compound  space group  theory  total spin moment [μB per formula unit]
tetragonal MgAg2GeTe4  I-42m  r2SCAN  0.00